| compound | space group | functional | remark | top optical phonon [cm-1] |
|---|---|---|---|---|
| NaP5 | Pnma | r2SCAN | has imaginary modes; without LO-TO splitting | 497 |